First-principles data

Calculations on ScMoN2 (R-3m, #166) with r2SCAN yield a second-order elastic constant C11 of 460 GPa, a second-order elastic constant C12 of 124 GPa, a second-order elastic constant C13 of 168 GPa, a second-order elastic constant C33 of 461 GPa, a second-order elastic constant C44 of 209 GPa and a second-order elastic constant C14 of 59.3 GPa.

Calculations on Ba2Fe7O18 (P-1, #2) with r2SCAN+U yield a second-order elastic constant C11 of 202 GPa, a second-order elastic constant C12 of 92.1 GPa, a second-order elastic constant C13 of 75.4 GPa, a second-order elastic constant C22 of 210 GPa, a second-order elastic constant C23 of 91.3 GPa and a second-order elastic constant C33 of 189 GPa.

Calculations on ZrSnTe3 (Pnma, #62) with r2SCAN+rVV10 yield a second-order elastic constant C44 of 11.2 GPa, a second-order elastic constant C55 of 12.7 GPa and a second-order elastic constant C66 of 24.2 GPa.

With r2SCAN+U, we obtain for MnO(PO4) (C2/c, #15) a second-order elastic constant C11 of 271 GPa, a second-order elastic constant C12 of 56.3 GPa, a second-order elastic constant C13 of 112 GPa, a second-order elastic constant C22 of 87.5 GPa, a second-order elastic constant C23 of 28.7 GPa and a second-order elastic constant C33 of 177 GPa.

With r2SCAN, we obtain for BiMgO3 (R3, #146) a second-order elastic constant C15 of -11.4 GPa.

Calculations on Y3Mg2RhPt2Zn (Amm2, #38) with r2SCAN yield a second-order elastic constant C11 of 126 GPa, a second-order elastic constant C12 of 80.6 GPa, a second-order elastic constant C13 of 83.1 GPa, a second-order elastic constant C22 of 134 GPa, a second-order elastic constant C23 of 68.6 GPa and a second-order elastic constant C33 of 122 GPa.

Calculations on Cs3Fe2F9 (P6_3/mmc, #194) with r2SCAN+U yield a second-order elastic constant C11 of 45.2 GPa, a second-order elastic constant C12 of 22.4 GPa, a second-order elastic constant C13 of 14.2 GPa, a second-order elastic constant C33 of 34.3 GPa and a second-order elastic constant C44 of 12.3 GPa.

With r2SCAN+U, we obtain for CoIrO4 (Cmmm, #65) a second-order elastic constant C11 of 414 GPa, a second-order elastic constant C12 of 39.1 GPa, a second-order elastic constant C13 of 104 GPa, a second-order elastic constant C22 of 276 GPa, a second-order elastic constant C23 of 131 GPa and a second-order elastic constant C33 of 431 GPa.

With r2SCAN, we obtain for Ba2Pd6SiSb (R-3m) a second-order elastic constant C11 of 127 GPa, a second-order elastic constant C12 of 74.5 GPa, a second-order elastic constant C13 of 61.3 GPa, a second-order elastic constant C33 of 117 GPa, a second-order elastic constant C44 of 14.6 GPa and a second-order elastic constant C14 of -17.0 GPa.

Calculations on ordered CsBr0.25Cl0.75 (Pm-3m, #221) with r2SCAN+rVV10 yield a second-order elastic constant C11 of 38.5 GPa, a second-order elastic constant C12 of 3.9 GPa and a second-order elastic constant C44 of 2.5 GPa.

With r2SCAN, we obtain for YNi12B6 (R-3m, #166) a second-order elastic constant C11 of 355 GPa, a second-order elastic constant C12 of 151 GPa, a second-order elastic constant C13 of 139 GPa, a second-order elastic constant C33 of 357 GPa, a second-order elastic constant C44 of 112 GPa and a second-order elastic constant C14 of -22.1 GPa.

With r2SCAN, we obtain for PtCu3 (Pm-3m, #221) a second-order elastic constant C11 of 236 GPa, a second-order elastic constant C12 of 168 GPa and a second-order elastic constant C44 of 90.0 GPa.

Calculations on Zr3ZnN (Cmcm) with r2SCAN yield a second-order elastic constant C11 of 271 GPa, a second-order elastic constant C12 of 102 GPa, a second-order elastic constant C13 of 76.1 GPa, a second-order elastic constant C22 of 207 GPa, a second-order elastic constant C23 of 89.4 GPa and a second-order elastic constant C33 of 263 GPa.

Calculations on TiVMo4 (C2/m, #12) with r2SCAN yield a second-order elastic constant C44 of 75.7 GPa, a second-order elastic constant C55 of 91.0 GPa, a second-order elastic constant C66 of 73.4 GPa, a second-order elastic constant C15 of 20.5 GPa, a second-order elastic constant C25 of 1.1 GPa and a second-order elastic constant C35 of -30.2 GPa.

With r2SCAN+rVV10, we obtain for C13H13N3OS (P2_1, #4) a second-order elastic constant C46 of 0.2 GPa.

Calculations on TaVO4 (Cmmm, #65) with r2SCAN+U yield a second-order elastic constant C44 of 92.3 GPa, a second-order elastic constant C55 of 104 GPa and a second-order elastic constant C66 of 42.5 GPa.

Calculations on Zr2V3Ir (R-3m) with r2SCAN yield a second-order elastic constant C11 of 271 GPa, a second-order elastic constant C12 of 127 GPa, a second-order elastic constant C13 of 148 GPa, a second-order elastic constant C33 of 308 GPa, a second-order elastic constant C44 of 84.0 GPa and a second-order elastic constant C14 of 12.9 GPa.

Calculations on AgCu2GaS4 (I-42m, #121) with r2SCAN yield a second-order elastic constant C11 of 92.1 GPa, a second-order elastic constant C12 of 79.6 GPa, a second-order elastic constant C13 of 71.6 GPa, a second-order elastic constant C33 of 91.8 GPa, a second-order elastic constant C44 of 25.2 GPa and a second-order elastic constant C66 of 35.9 GPa.

Calculations on K3OCl (Pnma, #62) with r2SCAN+rVV10 yield a second-order elastic constant C11 of 37.0 GPa, a second-order elastic constant C12 of 15.6 GPa, a second-order elastic constant C13 of 20.6 GPa, a second-order elastic constant C22 of 42.1 GPa, a second-order elastic constant C23 of 20.0 GPa and a second-order elastic constant C33 of 31.0 GPa.

With r2SCAN, we obtain for HfRh6Sb (P4/mmm, #123) a second-order elastic constant C11 of 404 GPa, a second-order elastic constant C12 of 112 GPa, a second-order elastic constant C13 of 179 GPa, a second-order elastic constant C33 of 343 GPa, a second-order elastic constant C44 of 144 GPa and a second-order elastic constant C66 of 67.2 GPa.

Calculations on ordered Cd0.5Zn0.5GeP2 (I-4, #82) with r2SCAN yield a second-order elastic constant C16 of 0.0 GPa.

Calculations on EuCuGa3 (I4mm, #107) with r2SCAN yield a second-order elastic constant C11 of 134 GPa, a second-order elastic constant C12 of 23.2 GPa, a second-order elastic constant C13 of 60.4 GPa, a second-order elastic constant C33 of 114 GPa, a second-order elastic constant C44 of 49.7 GPa and a second-order elastic constant C66 of 42.8 GPa.

Calculations on SbO(SO4) (P-1, #2) with r2SCAN yield a second-order elastic constant C11 of 90.8 GPa, a second-order elastic constant C12 of 39.2 GPa, a second-order elastic constant C13 of 43.0 GPa, a second-order elastic constant C22 of 69.5 GPa, a second-order elastic constant C23 of 48.0 GPa and a second-order elastic constant C33 of 150 GPa.

With r2SCAN, we obtain for Ti3VGa2 (P-3m1) a second-order elastic constant C11 of 245 GPa, a second-order elastic constant C12 of 96.9 GPa, a second-order elastic constant C13 of 49.2 GPa, a second-order elastic constant C33 of 251 GPa, a second-order elastic constant C44 of 70.9 GPa and a second-order elastic constant C14 of 13.3 GPa.

With r2SCAN, we obtain for LaYNi2Ga2 (P-3m1, #164) a second-order elastic constant C11 of 127 GPa, a second-order elastic constant C12 of 94.8 GPa, a second-order elastic constant C13 of 72.6 GPa, a second-order elastic constant C33 of 78.5 GPa, a second-order elastic constant C44 of 21.0 GPa and a second-order elastic constant C14 of 7.7 GPa.

With r2SCAN, we obtain for TiPt6Zn5 (C2/m, #12) a second-order elastic constant C11 of 329 GPa, a second-order elastic constant C12 of 122 GPa, a second-order elastic constant C13 of 151 GPa, a second-order elastic constant C22 of 347 GPa, a second-order elastic constant C23 of 145 GPa and a second-order elastic constant C33 of 298 GPa.

Calculations on VMoRh6 (P-6m2, #187) with r2SCAN yield a second-order elastic constant C11 of 493 GPa, a second-order elastic constant C12 of 180 GPa, a second-order elastic constant C13 of 176 GPa, a second-order elastic constant C33 of 546 GPa and a second-order elastic constant C44 of 120 GPa.

With r2SCAN+rVV10, we obtain for Zn3Al2Te6 (R3) a second-order elastic constant C15 of -0.3 GPa.

Calculations on RhPt2 (Immm, #71) with r2SCAN yield a second-order elastic constant C44 of 126 GPa, a second-order elastic constant C55 of 64.8 GPa and a second-order elastic constant C66 of 129 GPa.

Calculations on BiIn2WO8 (Cmmm, #65) with r2SCAN yield a second-order elastic constant C11 of 397 GPa, a second-order elastic constant C12 of 26.8 GPa, a second-order elastic constant C13 of 129 GPa, a second-order elastic constant C22 of 271 GPa, a second-order elastic constant C23 of 115 GPa and a second-order elastic constant C33 of 357 GPa.

Calculations on Y5Ag4Al (P4/mmm) with r2SCAN yield a second-order elastic constant C11 of 103 GPa, a second-order elastic constant C12 of 53.8 GPa, a second-order elastic constant C13 of 55.7 GPa, a second-order elastic constant C33 of 104 GPa, a second-order elastic constant C44 of 38.1 GPa and a second-order elastic constant C66 of 40.9 GPa.

With r2SCAN, we obtain for Sr6Fe(CN2)2N3 (P2_12_12, #18) a second-order elastic constant C44 of 21.9 GPa, a second-order elastic constant C55 of 27.2 GPa and a second-order elastic constant C66 of 31.1 GPa.